Simulation summary

According to HSE06, tetragonal intermetallic YTaRu4Sn2 (space group P4/mmm, #123) has a theoretical smallest valence-to-conduction band separation at the same k-point of 0.45 eV.
At the HSE06 level, monoclinic Ag2CdSiTe2Se2 (space group C2, #5) shows a theoretical smallest valence-to-conduction band separation at the same k-point of 1.33 eV and a theoretical band gap with SOC of 1.17 eV.
At the r²SCAN+rVV10 level, orthorhombic AgGa4Te7 (silver gallium telluride) (space group Pmn21, #31) shows a theoretical smallest valence-to-conduction band separation at the same k-point of 0.38 eV and a theoretical band gap with SOC of 0.05 eV.
According to HSE06+D3, FeHfZrS5 (space group P21/c) has a theoretical smallest valence-to-conduction band separation at the same k-point of 0.92 eV and a density of 4.86 g cm⁻³.
At the HSE06 level, LiGaAs2O7 (space group C2) shows a theoretical smallest valence-to-conduction band separation at the same k-point of 5.13 eV and a theoretical band gap with SOC of 5.03 eV.
At the HSE06 level, FeTi3Sb2(PO4)6 (space group R3) shows a theoretical smallest valence-to-conduction band separation at the same k-point of 1.84 eV and a theoretical band gap with SOC of 1.83 eV.
At the r²SCAN+U+rVV10 level, triclinic CaMn(HAsO4)2·2H2O (space group P-1, #2) shows a theoretical smallest valence-to-conduction band separation at the same k-point of 2.98 eV.
According to HSE06, alpha-WCl6 has a theoretical smallest valence-to-conduction band separation at the same k-point of 2.59 eV, a theoretical band gap with SOC of 2.50 eV and a theoretical SOC-corrected minimum direct gap of 2.50 eV.
According to HSE06, monoclinic Rb5PaO5 (rubidium protactinium oxide) (space group C2/c, #15) has a theoretical smallest valence-to-conduction band separation at the same k-point of 3.13 eV, a theoretical band gap with SOC of 2.87 eV and a theoretical SOC-corrected minimum direct gap of 2.90 eV.
At the GW (G₀W₀@HSE06) level, monoclinic Hg3TeS2 (space group Cc, #9) shows a theoretical smallest valence-to-conduction band separation at the same k-point of 0.16 eV, a Z factor at the valence band edge of 0.74 and a renormalisation factor Z at the conduction-band minimum of 0.76.
According to GW (G₀W₀@r²SCAN), In2O(PO4) (space group P-1) has a theoretical smallest valence-to-conduction band separation at the same k-point of 4.26 eV, a Z factor at the valence band edge of 0.80, a renormalisation factor Z at the conduction-band minimum of 0.82, a theoretical band gap with SOC of 4.07 eV and a theoretical SOC-corrected minimum direct gap of 4.27 eV.
At the HSE06 level, CsAg2HfF8 (space group C2/m) shows a theoretical smallest valence-to-conduction band separation at the same k-point of 1.03 eV and a theoretical band gap with SOC of 1.02 eV.